At the r2SCAN+rVV10 level, Sr8Au2Se7 (R-3m) shows a magnetic moment of 0.00 μB per formula unit.